Simulation summary

Calculations on Nb6Al2InC3 (space group Cm) with PET-MAD-S 1.6 (machine-learned potential) yield a polycrystalline transverse sound velocity of 3.733 km s⁻¹ and a Debye temperature from elastic wave velocities of 501.3 K. With DFT-PBEsol, we obtain for Na2AcYTe4 (space group P2/m) a polycrystalline transverse sound velocity of 1.761 km s⁻¹ and a Debye temperature from elastic wave velocities of 181.2 K.